crystal	symmetry	case	theory	remark	result
rhombohedral dibismuth triselenide	-	electron carriers	PBEsol on HSE06 bands with spin–orbit coupling	The mobility isn't shown to be converged with the carriers' mesh of wavevectors	charge-carrier drift mobility μ at a temperature of 300 K 910 cm²/Vs; weighted mobility μw at 300 K 69 cm²/Vs; diffusivity at 300 K 24 cm²/s; momentum relaxation time at 300 K 72 fs; transport effective mass at 300 K 0.14 mₑ; total DOS mass md* at T = 300 K 0.18 mₑ
orthorhombic germanium(II) sulfide	Pnma	electron carriers	PBEsol on HSE06 bands with spin–orbit coupling	-	charge-carrier drift mobility μ at a temperature of 300 K 47 cm²/Vs; weighted mobility μw at 300 K 83 cm²/Vs; diffusivity at 300 K 1.2 cm²/s; momentum relaxation time at 300 K 12 fs; acoustic phonon contribution to resistivity (to the nearest 5%) 15; transport effective mass at 300 K 0.47 mₑ
wurtzite magnesium selenide	P63mc	holes	PBEsol on HSE06 bands with spin–orbit coupling	The power factor isn't converged with the carriers' mesh of wavevectors	300 K charge-carrier drift mobility parallel to the a-axis 12 cm²/Vs; drift mobility along the c axis at 300 K 30 cm²/Vs